Task: estimate the r2SCAN and r2SCAN+rVV10 result for InAlSe2 (space group #15) (remark: has imaginary modes).
Answer: electronic dielectric constant 9.22, refractive index n 3.04, optical birefringence 0.660, optical reflectivity at photon energies below E_g 0.254, α_el 18.3 Å³ per formula unit and max. polar LO freq. 386 cm-1

Task: estimate the HSE06 hybrid DFT result for Cr4OF11 (space group #3).
Answer: electronic dielectric constant 2.96, refractive index n 1.72, optical birefringence 0.234, optical reflectivity at photon energies below E_g 0.070 and α_el 17.2 Å³ per formula unit

Q: What does HSE06 hybrid DFT give for NaLi2BP2O8 (space group P-1)?
A: The electronic dielectric constant is 2.38, the refractive index n is 1.54, the optical birefringence is 0.035, the optical reflectivity at photon energies below E_g is 0.046 and the α_el is 11.1 Å³ per formula unit.

Task: estimate the r2SCAN meta-GGA result for MgSn(AsO4)2 (space group #12).
Answer: electronic dielectric constant 3.24, phonon contribution to the static permittivity 5.29, refractive index n 1.80, optical birefringence 0.054, optical reflectivity at photon energies below E_g 0.082 and α_el 15.0 Å³ per formula unit